DFT results

| compound | symmetry | functional | result |
|---|---|---|---|
| CoAsP | P21/c | PBEsol+DMFT at 600 K with a fixed double counting | DMFT magnetic-ion character of the band-edge states (lesser of the two edge values, 0 if there is no gap or a broad band defines it) 0.00 % |
| YMo2Si2C | P4/mmm | PBEsol | frequency of the lowest Γ-point optical mode (negative values denote imaginary frequencies) 122.0 cm-1; basal-plane resistivity due to electron-phonon scattering at 300 K 49.15 μΩ cm; phonon-limited resistivity along the c axis at 300 K 54.52 μΩ cm; λ_ep 0.829; 300 K electron mean free path 3.421 nm |
| La2NiRhBi4 | P-4m2 | r2SCAN+rVV10 | V_zz at the La nucleus -3.55 ×10²¹ V/m²; asymmetry parameter η of the La EFG tensor 0.55; size of the La NMR quadrupolar coupling C_Q 17.7 MHz; highest nuclear quadrupole resonance frequency of lanthanum 3.67 MHz; V_zz at the Ni nucleus 2.02 ×10²¹ V/m²; asymmetry parameter η of the Ni EFG tensor 0.00 |
| amorphous Si0.63Al0.37O1.556N0.173 | - | a learned potential | density 2.528 g/cm3; number of atoms per unit volume 75.545 atoms/nm³; average cation coordination number 4.093 |
| AgInSiS4 | I-4 | r2SCAN+rVV10 | cell volume per atom 23.6 Å^3/atom |
| Fr2MgF4 | I4/mmm | r2SCAN | elastic stiffness constant C11 66.1 GPa; elastic stiffness constant C12 32.8 GPa; elastic stiffness constant C13 18.8 GPa; elastic stiffness constant C33 39.1 GPa; elastic stiffness constant C44 12.8 GPa; elastic stiffness constant C66 37.8 GPa |
| KHgTlCl6 | P312 | r2SCAN | electron effective mass 0.79 m0 |
| ordered Sr0.5Ca0.5UO4 | R-3m | r2SCAN | cell volume per atom 13.2 Å^3/atom |